Simulation summary

Task: estimate the r2SCAN result for PbNbF7 (Pa-3, no. 205).
Answer: magnetic moment 0.00 μB/formula unit

Q: What does r2SCAN give for Fe12Ga2SiGe (I4/mmm, no. 139) (remark: another spin order may be lower)?
A: The net moment is 27.40 μB/formula unit.

Q: What does r2SCAN+U give for HgCo2O4 (Fd-3m)?
A: The magnetic moment per formula unit is 0.00 μB.

Q: What does r2SCAN give for KNaAc2N4H4 (Cm, no. 8)?
A: The total magnetic moment is 0.00 μB/formula unit.

Task: estimate the r2SCAN+rVV10 result for InAl4Sb5 (I-4, no. 82).
Answer: magnetic moment per formula unit 0.00 μB

Task: estimate the r2SCAN result for Mn2As (Pnma, no. 62) (remark: the magnetic order is undecided).
Answer: net magnetic moment 0.94 μB/formula unit

Task: estimate the r2SCAN+rVV10 result for orthorhombic CsSnBr3.
Answer: total spin moment 0.00 μB/formula unit

Q: What does SCAN give for AgSbO3 (C2/m)?
A: The total spin moment is 0.00 μB per formula unit.